First-principles data

1. IrPt5 (C2/m, monoclinic): r²SCAN formation energy 0.04 eV per atom